- Sr2ZnPdO5 in Cmc21, Al on Zn's site: r²SCAN with HSE06 band edges (remark: further charges may be stable) unpaired electrons (charge +1) 0.00, unpaired electrons (charge 0) 1
- Cu3InTiTe4 in P21/m, Te vacancy, site 2e at 0.53 0.25 0.53: r²SCAN+rVV10 with HSE06 band edges (remark: By its imaginary polar vibration the perfect crystal would distort at 0 K, and these numbers are for the undistorted form) unpaired electrons (charge +2) 0.00, unpaired electrons (charge +1) 1, unpaired electrons (charge 0) 0.00
- MgCdTe2 in Pmc21, Te on Cd's site: r²SCAN+rVV10 with HSE06 band edges unpaired electrons (charge +2) 0.00, unpaired electrons (charge +1) 1, unpaired electrons (charge 0) 0.00, unpaired electrons (charge -2) 0.00
- SnGe3O8 in Immm, N on O's site, site 4j at 0.5 0 0.31: r²SCAN with HSE06 band edges unpaired electrons (charge 0) 1, unpaired electrons (charge -1) 0.00
- GeO5Sr3 in P4/ncc, V_{O}, Wyck. 4c, x/a = 0.25, y/b = 0.25, z/c = 0.29: r²SCAN with HSE06 band edges (remark: further charges may be stable) unpaired electrons (charge +2) 0.00, unpaired electrons (charge +1) 1, unpaired electrons (charge 0) 0.00
- Li4Nb3O12Ta in R3, Li_{Nb}, Wyckoff position 3a (0, 0, 0.11): r²SCAN with HSE06 band edges (remark: further charges may be stable) unpaired electrons (charge +1) 1, unpaired electrons (charge 0) 0.00, unpaired electrons (charge -4) 0.00
- Ga2Se4Te in I4/m, Sb_{Se}: r²SCAN+rVV10 with HSE06 band edges unpaired electrons (charge +1) 0.00, unpaired electrons (charge 0) 1, unpaired electrons (charge -1) 0.00
- ordered Ba0.5Ca0.5O in Pnma, Ba_{i}: r²SCAN with HSE06 band edges unpaired electrons (charge +2) 0.00, unpaired electrons (charge +1) 1, unpaired electrons (charge 0) 2